Simulation summary

Ta2Ru4ZnSn [R-3m] was studied in HSE06, harmonic, at constant volume, where its lattice heat capacity at 298 K from HSE06 harmonic phonons equals 186.4 J/(mol K).
Ti4Nb2C3As3 [C2/c] was studied in DFT-r2SCAN, where its E above hull equals 0.0 meV/atom, its cohesive energy per atom equals 6.21 eV/atom, its total density of states (TDOS) at E_F equals 0.39 per eV per atom, its Sommerfeld constant without mass enhancement equals 10.9 mJ/(mol K²) and its density ρ equals 6.49 g/cm³.
YPdPt [Cmcm] was studied in DFT-r2SCAN, where its E above hull equals 41 meV/atom, its cohesive energy per atom equals 5.69 eV/atom, its total density of states (TDOS) at E_F equals 0.29 per eV per atom, its Sommerfeld constant without mass enhancement equals 2.04 mJ/(mol K²), its density ρ equals 11.41 g/cm³ and its DFT+SOC formation energy equals -1.037 eV/atom.
Within self-consistent phonons (a learned potential corrected by r2SCAN, on DFT's structure as the potential relaxed it when warm), FeCo7 [Fm-3m] (temperature: 300) is found to have a SCPH vibrational entropy S_vib at 300 K (r2SCAN-corrected potential) of 220.0 J/(mol K), an onset temperature of phonon stability (SCPH, ML potential corrected to r²SCAN) of 0.0 K and an anharmonicity measure σ^A at 300 K without zero-point motion (SCPH, r2SCAN-corrected potential) of 0.15.